DFT results

Calculations on NiTa2P3F3 [Cm] with PBE+D3(BJ) yield a volume of the unit cell (18 atoms) of 288.6 Å³.
With PBEsol, we obtain for Fe₂AlB₂ MAB phase (remark: doubtful: it relaxed to a cell whose proportions differ from the given one's by over 8%) a cell volume (10 atoms) of 88.77 Å³ and a volume per atom of 8.877 Å³.
Calculations on the cobalt nickel silicide Co₂NiSi₆ [I4/mmm] with PBE yield a unit cell volume of 232.9 Å³ and a number of atoms in the cell of 18.
Calculations on the thallium molybdenum selenide TlMo₆Se₈ [R3̄] with r2SCAN yield a unit cell volume (hexagonal axes, Z = 3) of 1001 Å³.
Calculations on the titanium hafnium molybdenum carbide Ti₂HfMoC₄ [C2/m] with PBEsol yield a unit cell volume of 167.6 Å³ and a number of atoms in the cell of 16.
With PBEsol, we obtain for AgCu2In5 [Cm] a cell volume V (Z = 2) of 318.9 Å³.
With r2SCAN+rVV10, we obtain for the bismuth indium sulfide Bi₄In₂S₉ [P3̄c1] a unit-cell volume of 764.4 Å³ and a number of formula units Z of 2.
Calculations on PbGe2Se3 [P-3m1] with PBEsol yield a volume of the conventional unit cell of 141.3 Å³, a number of atoms in the cell of 6 and a volume per atom of 23.55 Å³.
Calculations on the potassium indium bromide KInBr₃ [R3] with WC yield a volume of the unit cell (hexagonal axes) of 1065 Å³ and a number of atoms in the cell of 30.
With r2SCAN+rVV10, we obtain for NbMoRuNi [P-1] a cell volume of 56.55 Å³ and a number of formula units Z of 1.
Calculations on the lanthanum palladium germanide LaPd₂Ge₂ [I4/mmm] with optB88-vdW yield a unit-cell volume (10 atoms) of 202.4 Å³ and a volume per atom of 20.24 Å³.
With r2SCAN+rVV10, we obtain for the cesium cadmium scandium telluride CsCdScTe₃ [Cmcm] a unit cell volume of 839.3 Å³ and a number of atoms in the cell of 24.
Calculations on the magnesium cadmium zinc selenide MgCd₂ZnSe₄ [P3m1] with HSE06 yield a unit cell volume of 215.0 Å³, a number of formula units Z of 1 and a volume per atom of 26.87 Å³.
With r2SCAN, we obtain for the titanium silicide Ti₃Si [P4₂/n] a unit cell volume of 519.4 Å³ and a number of formula units Z of 8.
Calculations on TiV2Co6Ni3 [R-3m] with PBE yield a cell volume (hexagonal axes, 36 atoms) of 404.3 Å³ and a volume per atom of 11.23 Å³.
Calculations on the potassium silver vanadium sulfide K₂AgVS₄ [Fddd] with r2SCAN-L yield a unit cell volume (Z = 8) of 1664 Å³ and a volume per atom of 26.00 Å³.
With MACE-MPA-0 (machine-learned potential), we obtain for intermetallic Pt₃CuAl₂ [P3m1] a volume of the conventional unit cell of 88.51 Å³, a number of atoms in the cell of 6 and a volume per atom of 14.75 Å³.
With r2SCAN+D3(BJ), we obtain for Re₃S₅Se [P3m1] a volume of the conventional unit cell (9 atoms) of 167.1 Å³.
Calculations on TlHgSbBr₆ [P312] with PET-OMAD-S (machine-learned potential) yield a cell volume V (Z = 1) of 315.2 Å³.
With r2SCAN, we obtain for intermetallic Cu₂Ag₂Al₃ [P1] a cell volume of 102.4 Å³ and a number of formula units Z of 1.
With r2SCAN, we obtain for the strontium ruthenium iridium boride Sr₂RuIr₄B₄ [Fmmm] a unit cell volume of 635.8 Å³ and a number of atoms in the cell of 44.
With r2SCAN, we obtain for VWO4 [Pmn21] (remark: doubtful) a conventional cell volume (12 atoms) of 137.5 Å³.
Calculations on Na4Y3VO8 [C2/m] with r2SCAN+U yield a conventional cell volume of 415.0 Å³, a number of formula units Z of 2 and a volume per atom of 12.97 Å³.
Calculations on Rb₂CuAgZn₂Se₄ [C2/m] with r2SCAN+D3(BJ)-ATM yield a unit cell volume (Z = 2) of 523.5 Å³.
With PET-OMAD-S (machine-learned potential), we obtain for Y₃PSb₂ [C2/m] a cell volume V (Z = 2) of 314.3 Å³.
With PET-OMAD-S (machine-learned potential), we obtain for intermetallic AgCu₈ [I4/mmm] a cell volume (18 atoms) of 215.3 Å³.
Calculations on K₂PdI₂Br₄ [Imm2] with r2SCAN+rVV10 yield a unit cell volume (18 atoms) of 579.4 Å³.
With r2SCAN+rVV10, we obtain for metamunirite (sodium trioxovanadate(V)) a unit cell volume of 265.4 Å³ and a number of atoms in the cell of 20.
With PBEsol, we obtain for tetragonal scheelite bismuth orthovanadate a unit-cell volume of 301.8 Å³ and a number of formula units Z of 4.
With r2SCAN, we obtain for the nickel aluminum germanide Ni₅Al₂Ge [I4/mmm] a volume of the unit cell (Z = 2) of 182.9 Å³.
With PBE, we obtain for HfZrCl8 [P2] a cell volume of 356.6 Å³, a number of formula units Z of 1 and a volume per atom of 35.66 Å³.
With rev-vdW-DF2, we obtain for Sc₂TeSeCl₂ [C2/c] a cell volume V of 635.9 Å³ and a number of atoms in the cell of 24.